Calculated properties

1. MgCd3Se4 [P3m1]: PBEsol unit-cell volume 221.1 Å³, number of formula units Z 1
2. hexagonal CdAl2SnO6 [P-6m2, #187]: MACE-MPA-0 (machine-learned potential) unit-cell volume 127.7 Å³, number of atoms in the cell 10